Simulation summary

formula, symmetry, case, method, volume [Å³/atom]
WSr3O6, No. 12, -, SevenNet-l3i5 (machine-learned potential), 15
cubic perovskite FeSrO3, No. 221, -1% isotropic strain within the (111) plane, DFT (PBEsol), 11
Np3PaK4S8, No. 166, -, r2SCAN+rVV10, 27
RhPtAg2Al4, P4mm, -, DFT (PBEsol), 15